Computed values

Sc4CSb2 (I4/mmm) by PET-OMat-S (machine-learned potential) → volume of the conventional unit cell (14 atoms) 295.5 Å³, volume per atom 21.10 Å³
tetragonal perovskite PbTiO₃ by DFT (PBEsol) (remark: doubtful) → volume of the conventional unit cell (5 atoms) 62.91 Å³
TaPtAl₂ (Cmmm, no. 65) by DFT (PBEsol) → volume of the conventional unit cell 122.5 Å³, number of formula units Z 2
In2Ga3N5 (R3m) by DFT-LDA → volume of the conventional unit cell (hexagonal axes) 384.2 Å³, number of atoms in the cell 30
LiPdSb (P6₃/mmc, no. 194) by DFT (PBEsol) → volume of the conventional unit cell (Z = 2) 104.2 Å³
Sc2CF2 (P-3m1) by HSE06+D3(BJ) → volume of the conventional unit cell (5 atoms) 60.25 Å³, volume per atom 12.05 Å³
Ag₂O (P4₂/mnm, no. 136) by DFT-LDA → volume of the conventional unit cell (6 atoms) 87.64 Å³
CrPdFeNi₃ (R3m, no. 160) by DFT (PBEsol) (remark: not the ground state) → volume of the conventional unit cell (hexagonal axes, Z = 3) 213.7 Å³